Simulation summary

With DFT-r2SCAN, we obtain for monoclinic In5La4Ru2 in #10 a conventional cell volume (11 atoms) of 300.1 Å³.

With DFT-r2SCAN, we obtain for Ag5In in P-62m a conventional cell volume (Z = 1) of 107.7 Å³.

Calculations on tetragonal O5SnW in #107 with LDA+U yield a cell volume V (Z = 2) of 258.2 Å³.

Calculations on ferroelectric LiO3Ta in #161 with DFT-PBE yield a cell volume (hexagonal axes) of 321.1 Å³ and a number of atoms in the cell of 30.